{"compound": "trigonal HgCd₇S₆Se₂", "space_group": "No. 156", "method": "PBEsol", "CBM effective mass [m₀]": 0.07}
{"compound": "orthorhombic MgGeZn₂SO₃", "space_group": "No. 25", "method": "LDA", "remark": "doubtful", "CBM effective mass [m₀]": 0.62}
{"compound": "Cs2VW3O12", "space_group": "R-3m", "method": "r2SCAN+U", "CBM effective mass [m₀]": 1.90}
{"compound": "Sr4CoNbO8", "space_group": "Cmmm", "method": "r2SCAN+U", "CBM effective mass [m₀]": 0.63}
{"compound": "orthorhombic Rb₂LiAlAs₂ (rubidium lithium aluminum arsenide)", "space_group": "No. 72", "method": "r2SCAN+rVV10", "CBM effective mass [m₀]": 0.20}
{"compound": "monoclinic HoErY₂N₄ (holmium erbium yttrium nitride)", "space_group": "No. 10", "method": "r2SCAN", "CBM effective mass [m₀]": 0.21}
{"compound": "BeAl2Se4", "space_group": "I-4", "method": "r2SCAN", "CBM effective mass [m₀]": 0.40}
{"compound": "monoclinic Mg₂CdBr₆ (magnesium cadmium bromide)", "space_group": "No. 12", "method": "rev-vdW-DF2", "CBM effective mass [m₀]": 0.34}
{"compound": "triclinic Ag₄Ge₂S₂Te₃Se", "space_group": "No. 1", "method": "r2SCAN", "remark": "doubtful: the gap is so narrow that the bands may be inverted", "CBM effective mass [m₀]": 0.10}
{"compound": "Na4GaBr5", "space_group": "C2/m", "method": "PBEsol", "CBM effective mass [m₀]": 0.70}
{"compound": "monoclinic Cs₂Tl₂CaCl₆ (cesium thallium calcium chloride)", "space_group": "No. 12", "method": "r2SCAN+rVV10", "CBM effective mass [m₀]": 0.99}
{"compound": "tetragonal TlBaPaS₄ (thallium barium protactinium sulfide)", "space_group": "No. 107", "method": "r2SCAN+rVV10", "CBM effective mass [m₀]": 2.80}